* tetragonal YCu4Al8Si (space group I4/mmm, #139): DFT (r2SCAN) interband part of Im ε(ω) at a photon energy of 3 eV 27, interband part of Im ε(ω) at a photon energy of 5 eV 5.8
* SrMg2PtSn (space group I4mm): DFT (r2SCAN) interband part of Im ε(ω) at a photon energy of 0.5 eV 38, interband part of Im ε(ω) at a photon energy of 0.75 eV 17, interband part of Im ε(ω) at a photon energy of 1 eV 18, interband part of Im ε(ω) at a photon energy of 1.25 eV 22, interband part of Im ε(ω) at a photon energy of 1.5 eV 19, interband part of Im ε(ω) at a photon energy of 2 eV 13
* orthorhombic Sr3Ga2Sn3 (space group Cmcm, #63): DFT (r2SCAN) interband part of Im ε(ω) at a photon energy of 3 eV 17, interband part of Im ε(ω) at a photon energy of 5 eV 5.1
* Rb2Cu2AuBr6 (space group C2/m): r2SCAN+rVV10 interband part of Im ε(ω) at a photon energy of 0.5 eV 1.6, interband part of Im ε(ω) at a photon energy of 0.75 eV 3.8, interband part of Im ε(ω) at a photon energy of 1 eV 2.2, interband part of Im ε(ω) at a photon energy of 1.25 eV 1.2, interband part of Im ε(ω) at a photon energy of 1.5 eV 1.1, interband part of Im ε(ω) at a photon energy of 2 eV 1.3